crystal	symmetry	method	remark	result
Sc2AlGa2N5	R3m	DFT (LDA)	-	conventional cell volume (hexagonal axes) 291.2 Å³; number of formula units Z 3; volume per atom 9.707 Å³
MgZn2As2P4	P-42m	PET-MAD-S 1.6 (machine-learned potential)	-	conventional cell volume 185.4 Å³; number of atoms in the cell 9
CuCrF5	C2/c	r2SCAN+U	-	unit cell volume 338.2 Å³; number of atoms in the cell 28
Ta3In	Pm-3n	DFT (PBE)	-	volume of the unit cell (8 atoms) 151.1 Å³
MoO3	Cc	r2SCAN+U	-	cell volume (48 atoms) 647.0 Å³
BiIn2FeO6	R3	r2SCAN+rVV10	not the ground state	cell volume (hexagonal axes) 384.3 Å³; number of formula units Z 3
PbGeC2	P-4m2	DFT (LDA)	-	cell volume 58.98 Å³; number of atoms in the cell 4; volume per atom 14.74 Å³
TmPdSb	F-43m	hybrid DFT (HSE06)	-	cell volume V (Z = 4) 281.5 Å³; volume per atom 23.46 Å³
ScInTe3	P3m1	r2SCAN+D3(BJ)	-	volume of the unit cell (Z = 1) 173.3 Å³; volume per atom 34.66 Å³
CoSnWO6	P2	r2SCAN+U+rVV10	-	cell volume (Z = 8) 807.1 Å³
Cu9Hg2Ge	P4/mmm	DFT (PBEsol)	-	unit cell volume 156.9 Å³; number of atoms in the cell 12
PdNi6Cu2Sn3	P-3m1	DFT (PBEsol)	-	cell volume V (Z = 1) 157.0 Å³; volume per atom 13.08 Å³
Ru4BeSi2	Pnma	DFT (r2SCAN)	-	volume of the unit cell 340.8 Å³; number of atoms in the cell 28
SrCaTi2N4	P4mm	r2SCAN0	-	conventional cell volume 110.3 Å³; number of atoms in the cell 8
HgCd5Se2Te4	P3m1	DFT (r2SCAN)	-	volume of the conventional unit cell (12 atoms) 397.3 Å³
Ba3MgTe4	I-43m	DFT (PBE)	-	cell volume V 592.5 Å³; number of formula units Z 2; volume per atom 37.03 Å³